Compound; Symmetry; System; Functional; Defect's deepest level, from the nearer band edge [eV]
Ti₃W₂O₁₂; Pbcn, orthorhombic; cadmium interstitial; r²SCAN, against HSE06's band edges; 0.36